Computed values

Within r²SCAN, a neutral Cr(Pt) center (site 3 of 5) in MoCrPt14 (P4/mmm) (32-site supercell) is found to have an average outward displacement of the defect's nearest neighbors of -0.028 Å and a maximum host-atom displacement of 0.069 Å.
A neutral Fe(Ni) center (site 1 of 2) in FeCo8Ni3 (P-31m) (36-site supercell) was studied in r²SCAN, where its average outward displacement of the defect's nearest neighbors equals 0.006 Å and its maximum host-atom displacement equals 0.014 Å.
Within rVV10, a neutral V(Cl) center (3-fold site) in NaAgCl6 (P-1) (32-site supercell) is found to have an average outward displacement of the defect's nearest neighbors of 0.167 Å and a maximum host-atom displacement of 1.063 Å.
A neutral Mn(Ga) center (6-fold site) in MnFe6Ga6 (Immm) (26-site supercell) was studied in PBEsol, where its average outward displacement of the defect's nearest neighbors equals 0.016 Å and its maximum host-atom displacement equals 0.308 Å.
Within r²SCAN, a neutral Mo(W) center (14-fold site) in TaW2Mo (P4mm) (32-site supercell) is found to have an average outward displacement of the defect's nearest neighbors of -0.001 Å and a maximum host-atom displacement of 0.005 Å.
Within r²SCAN, a neutral V(In) center (site 1 of 2) in ordered In0.75Al0.25As (I-42m) (40-site supercell) is found to have an average outward displacement of the defect's nearest neighbors of -0.245 Å and a maximum host-atom displacement of 0.267 Å.
A neutral Ta vacancy (next to 12 Cr, 3 Ga and 1 Ta) in Ta3Cr8Ga (P3m1) (36-atom cell) was studied in r²SCAN, where its average outward displacement of the defect's nearest neighbors equals -0.013 Å and its maximum host-atom displacement equals 0.032 Å.
A neutral V(Mg) center (site 4 of 4) in Mg9In2Sn (P4/mmm) (24-site supercell) was studied in r²SCAN, where its average outward displacement of the defect's nearest neighbors equals -0.038 Å and its maximum host-atom displacement equals 0.141 Å.